Simulation summary

When orthorhombic CuK2Sb (space group No. 63) (gap: HSE06, wavelength: 589, thickness: 500) is calculated with an independent-particle absorption spectrum (r²SCAN, shifted to HSE06's gap), the calculated blueshift of the optical absorption onset from the electronic band gap is 0.46 eV, the 589 nm refractive index is 3.04 and the Δn(589 nm) is 0.576.